Simulation summary

Calculations on Cu1 Ga3 P2 Se2 in P-4m2 (calculated at 600 K) with r2SCAN meta-GGA yield a lattice thermal conductivity (k<sub>L</sub>) of 4.7 W m⁻¹ K⁻¹, a κ<sub>L</sub> (isotopically pure) of 4.7 W m⁻¹ K⁻¹, a lattice thermal conductivity at a grain size of 100 nm of 2.6 W m⁻¹ K⁻¹, a thermal diffusivity of the lattice of 2.4 mm²/s, a C<sub>V</sub> per unit volume of 1.92 MJ/(m³ K) and a C<sub>v</sub>-weighted anharmonic phonon linewidth as % of frequency of 3.2.
Calculations on AlSiTe3 in P-31m (at 600 K) with r2SCAN+rVV10 yield a lattice thermal conductivity along the a axis of 3.1 W m⁻¹ K⁻¹, a lattice thermal conductivity along the b axis of 3.1 W m⁻¹ K⁻¹ and a LTC along the c-axis of 0.56 W m⁻¹ K⁻¹.